First-principles data

r²SCAN+rVV10 predicts that C2H6MnO6P2 in P-1, No. 2 has a lattice vibrational entropy at 50 K of 14 J/(mol K), a lattice vibrational entropy at 100 K of 53 J/(mol K), a lattice vibrational entropy at 200 K of 133 J/(mol K), a lattice vibrational entropy at 298 K of 202 J/(mol K), a lattice vibrational entropy at 600 K of 376 J/(mol K) and a lattice vibrational entropy at 1000 K of 542 J/(mol K).
PBEsol+DMFT gives VTiCN in R3m (at 7.5 GPa) a Sommerfeld coefficient of 4.696 mJ/(mol K²).
r2SCAN gives Y5Sn13 in Immm an energy above the convex hull of 12 meV atom⁻¹, a cohesion energy of 4.02 eV per atom, a N(E_F) of 0.37 per eV per atom, a bare Sommerfeld coefficient of 15.5 mJ/(mol K²), a D_calc of 6.96 g/cm^3 and a formation energy E_f calculated with spin–orbit coupling (SOC) of -0.522 eV per atom.
r2SCAN predicts that amorphous Fe0.56P0.24B0.2 (remark: a learned potential made the glass) has a S_vib at T = 300 K of 2.75 k_B per atom and a ZPE of 54.7 meV atom⁻¹.